First-principles data

Calculations on Pb4SSe2Te in Cccm with GFN1-xTB (tight binding) yield a unit cell volume of 844.0 Å³ and a number of formula units Z of 4. Calculations on FeMoO(PO4) in C2/c with DFT-r2SCAN yield a unit-cell volume of 377.9 Å³ and a number of atoms in the cell of 32. Calculations on ScSnCl5 in Immm with PET-MAD-S 1.6 (machine-learned potential) yield a unit cell volume of 427.4 Å³, a number of atoms in the cell of 14 and a volume per atom of 30.53 Å³. With DFT-PBEsol, we obtain for CoAu in P4/nmm a unit cell volume of 55.40 Å³ and a number of formula units Z of 2. With DFT-PBEsol, we obtain for Zn4Hg2SeSTe4 in C2 a conventional cell volume of 660.1 Å³ and a number of formula units Z of 2. With DFT-r2SCAN, we obtain for VNi in P4/mmm a volume of the unit cell of 23.14 Å³, a number of formula units Z of 1 and a volume per atom of 11.57 Å³. Calculations on C2H5O3Re in P2_1/c with rVV10 yield a cell volume (44 atoms) of 471.5 Å³. Calculations on YGaO3 in R3c with SevenNet-l3i5 (machine-learned potential) yield a unit cell volume (hexagonal axes) of 353.4 Å³ and a number of formula units Z of 6. With DFT-r2SCAN, we obtain for Cu5In in R32 a conventional cell volume (hexagonal axes, Z = 3) of 234.7 Å³. Calculations on CoMn2O4 in Imma with r²SCAN+rVV10 yield a unit cell volume (Z = 4) of 293.2 Å³ and a volume per atom of 10.47 Å³. Calculations on Ra2Be4AsP3 in Amm2 with DFT (LDA) yield a conventional cell volume of 362.9 Å³ and a number of atoms in the cell of 20. Calculations on CsCl-type AuMg with DFT-PBEsol yield a unit-cell volume of 34.52 Å³, a number of atoms in the cell of 2 and a volume per atom of 17.26 Å³. Calculations on Ni2CuSb in P4/mmm with DFT-PBEsol yield a unit cell volume (Z = 1) of 51.73 Å³. Calculations on Ti5Sn in Cmmm with DFT-r2SCAN yield a cell volume of 217.0 Å³ and a number of atoms in the cell of 12. Calculations on BaCaSn in P-62m with DFT-r2SCAN yield a unit-cell volume (Z = 3) of 344.3 Å³. With DFT (LDA), we obtain for TiCoAl in I4mm a unit cell volume (6 atoms) of 76.79 Å³.